Calculated properties

At the r2SCAN meta-GGA level, Li substituting for Au in SrAuSi (P-6m2) (1 in 8) shows a density of states within about 0.4 eV of the Fermi energy of 0.508 states/eV per atom.

At the SCAN level, TiSi (titanium monosilicide) (Fm-3m) shows a density of states within about 0.4 eV of the Fermi energy of 0.303 states/eV per atom.

According to HSE06 hybrid DFT, barium tungsten nitride (Ba<sub>3</sub>WN<sub>3</sub>) (Cmcm) has a density of states within about 0.4 eV of the Fermi energy of 0.271 states/eV per atom.

At the DFT-LDA level, Y<sub>3</sub>Zn intermetallic (P4/mmm) shows a density of states within about 0.4 eV of the Fermi energy of 1.308 states/eV per atom.

According to BEEF-vdW, CuPdPtCo<sub>2</sub>Si (P-4m2) (superlattice with 2/2 periodicity) has a density of states within about 0.4 eV of the Fermi energy of 1.004 states/eV per atom, a spin polarisation of the electronic states near the Fermi level of -65.45 % and a max. atomic spin moment m<sub>s</sub> of 1.873 μB.

According to DFT-LDA, Pt<sub>3</sub>Sn<sub>2</sub>Pb intermetallic (R32) has a density of states within about 0.4 eV of the Fermi energy of 0.399 states/eV per atom.

According to HSE06 hybrid DFT, the point defect Nb<sub>W</sub> in tungsten titanium oxide (WTi<sub>2</sub>O<sub>6</sub>) (C222) (1 in every 4 substituted) has a density of states within about 0.4 eV of the Fermi energy of 0.145 states/eV per atom, a spin polarisation of the electronic states near the Fermi level of 87.03 %, a total spin magnetic moment of the cell of 7 μB and a max. atomic spin moment m<sub>s</sub> of 0.649 μB.

According to GGA-PBEsol, the point defect Ti<sub>Hf</sub> in hafnium nitride (Hf<sub>3</sub>N) (R-3c) (1 in every 24 substituted) has a density of states within about 0.4 eV of the Fermi energy of 0.661 states/eV per atom.

According to r2SCAN+D3(BJ), the point defect N<sub>S</sub> (site 1 of 3) in W<sub>3</sub>NbS<sub>3</sub>Se<sub>5</sub> (P3m1) (1 in every 9 substituted) has a density of states within about 0.4 eV of the Fermi energy of 0.296 states/eV per atom.

At the HSE12s level, a neutral Si vacancy (6-fold site) in Hf2ZrNi4Si4 (C2/m) (33-atom cell) (remark: doubtful: a label or description may not fit the structure that was computed) shows a density of states within about 0.4 eV of the Fermi energy of 0.312 states/eV per atom.

According to BEEF-vdW, the point defect Al<sub>Zn</sub> (next to 4 Au and 4 Zn) in ZrAuZn<sub>2</sub> intermetallic (F-43m) (1 in every 16 substituted) has a density of states within about 0.4 eV of the Fermi energy of 0.373 states/eV per atom.

At the SCAN level, the point defect Zn<sub>Si</sub> (10-fold site) in tungsten silicide (W<sub>3</sub>Si<sub>4</sub>) (I4/mmm) (12.5% Zn-doped) shows a density of states within about 0.4 eV of the Fermi energy of 0.275 states/eV per atom.

According to GGA-PBEsol, Pt<sub>4</sub>Al<sub>5</sub>In intermetallic (Cm) has a density of states within about 0.4 eV of the Fermi energy of 0.195 states/eV per atom and an energy of mixing ΔE<sub>mix</sub> (reference states: Pt<sub>2</sub>In<sub>3</sub> and Pt<sub>2</sub>Al<sub>3</sub>, both in space group P-3m1) of 21.71 meV per atom.

At the r2SCAN meta-GGA level, Ga<sub>5</sub>In<sub>2</sub>PSb<sub>6</sub> (R3m) (lattice parameters set to In<sub>2</sub>Ga<sub>5</sub>PAs<sub>6</sub> values) shows a density of states within about 0.4 eV of the Fermi energy of 0.066 states/eV per atom.

According to GGA-PBEsol, AuAg<sub>3</sub>In<sub>2</sub> intermetallic (P3m1) has a density of states within about 0.4 eV of the Fermi energy of 0.314 states/eV per atom.

At the mBEEF level, the point defect Cd<sub>Al</sub> in CoAl<sub>2</sub> intermetallic (P4/mmm) (1 in every 16 substituted) shows a density of states within about 0.4 eV of the Fermi energy of 0.410 states/eV per atom.